Within r2SCAN, TlZnSm(11-21) surface [No. 194] (terminated by half a plane of Sm over ZnTl) is found to have a Sm surface-atom displacement along the outward normal, referenced to the slab center of -0.22 Å.

GaYSr2S5(010) surface [No. 36] (terminated by S over S) was studied in r2SCAN, where its S surface-atom displacement along the outward normal, referenced to the slab center equals -0.12 Å.

SnTa3(100) surface [No. 223] (terminated by half a plane of Ta over Ta2Sn) was studied in r2SCAN, where its Ta surface-atom displacement along the outward normal, referenced to the slab center equals -0.19 Å.

Within r²SCAN+rVV10, defect chalcopyrite cadmium gallium selenide(100) surface (terminated by Se over Se and CdGa2) is found to have a Se surface-atom displacement along the outward normal, referenced to the slab center of 0.17 Å.

The (001) surface of Rb4Mg3H10 [Cmce] (ending in half a plane of H over Mg) was studied in r2SCAN, where its H surface-atom displacement along the outward normal, referenced to the slab center equals -0.25 Å.

Within r2SCAN, Zn2SrN2(10-10) surface [No. 164] (terminated by half a plane of Sr over ZnN) (remark: The ionisation energy lies outside the usual range, so it may be wrong) is found to have a Sr surface-atom displacement along the outward normal, referenced to the slab center of 0.11 Å.

BiKRb2F6(110) surface [No. 225] (terminated by 2 F over Rb2KBiF2) was studied in r2SCAN, where its F surface-atom displacement along the outward normal, referenced to the slab center equals -0.57 Å.

Within r2SCAN, the (10-11) face of akimotoite (magnesium metasilicate) [No. 148] (terminated by O over Si) is found to have an O surface-atom displacement along the outward normal, referenced to the slab center of 0.21 Å.

Within r2SCAN, ZnCu2SiTe2Se2(001) surface [No. 5] (terminated by half a plane of Zn over Te) is found to have a Zn surface-atom displacement along the outward normal, referenced to the slab center of -1.75 Å.

Within r2SCAN, tristrontium tungstate(10-1) surface [No. 14] (terminated by O over O, O and Sr) is found to have an O surface-atom displacement along the outward normal, referenced to the slab center of -0.33 Å.

Sr4As2O(101) surface [No. 139] (terminated by half a plane of SrO over Sr) was studied in r²SCAN+rVV10, where its Sr surface-atom displacement along the outward normal, referenced to the slab center equals 0.03 Å and its O surface-atom displacement along the outward normal, referenced to the slab center equals -0.11 Å.

Within r2SCAN, TaCuS3(101) surface [No. 62] (terminated by Cu over S) is found to have a Cu surface-atom displacement along the outward normal, referenced to the slab center of -0.26 Å.

The (001) surface of Sr3Al2O6 [I4/mmm] (ending in O over Sr) was studied in r2SCAN, where its O surface-atom displacement along the outward normal, referenced to the slab center equals -0.01 Å.

SnBrCl(100) surface [No. 62] (terminated by Cl over Sn) was studied in r²SCAN+rVV10, where its Cl surface-atom displacement along the outward normal, referenced to the slab center equals 0.07 Å.

Within r2SCAN, the (001) surface of YMg10Ag2 [Fmmm] (ending in half a plane of Mg over 2 Mg and 2 Mg) is found to have a Mg surface-atom displacement along the outward normal, referenced to the slab center of -0.48 Å.

Within r2SCAN, the (001) face of neighborite (sodium magnesium fluoride) (terminated by 2 F over F) is found to have a F surface-atom displacement along the outward normal, referenced to the slab center of -0.18 Å.

Within r2SCAN, Au5Rb7O2(001) surface [No. 71] (terminated by Au over 2 Rb) is found to have an Au surface-atom displacement along the outward normal, referenced to the slab center of -0.22 Å.

NiLaBN(100) surface [No. 129] (terminated by NiLaBN over NiLaBN) was studied in r2SCAN, where its La surface-atom displacement along the outward normal, referenced to the slab center equals -0.01 Å, its Ni surface-atom displacement along the outward normal, referenced to the slab center equals -0.26 Å, its B surface-atom displacement along the outward normal, referenced to the slab center equals -0.09 Å and its N surface-atom displacement along the outward normal, referenced to the slab center equals -0.10 Å.

Within r2SCAN, the (10-12) surface of AlPO4 [P6222] (ending in O over O) is found to have an O surface-atom displacement along the outward normal, referenced to the slab center of -0.11 Å.

InBiO4(110) surface [No. 13] (terminated by 2 O over BiIn) was studied in r2SCAN, where its O surface-atom displacement along the outward normal, referenced to the slab center equals -0.01 Å.

RhCuSr3O6(11-1) surface [No. 15] (terminated by Sr over Sr and 2 O) was studied in r2SCAN, where its Sr surface-atom displacement along the outward normal, referenced to the slab center equals -0.24 Å.

Within r2SCAN, barium arsenate(0001) surface [No. 166] (terminated by Ba over 3 O) is found to have a Ba surface-atom displacement along the outward normal, referenced to the slab center of -0.15 Å.

Within r²SCAN+U, orthorhombic vanadium(III) phosphate(001) surface [No. 63] (terminated by half a plane of V over O) is found to have a V surface-atom displacement along the outward normal, referenced to the slab center of -0.36 Å.

TlZnEr(11-24) surface [No. 194] (terminated by TlZnEr over TlZnEr) was studied in r2SCAN, where its Zn surface-atom displacement along the outward normal, referenced to the slab center equals -0.29 Å, its Tl surface-atom displacement along the outward normal, referenced to the slab center equals 0.00 Å and its Er surface-atom displacement along the outward normal, referenced to the slab center equals -0.15 Å.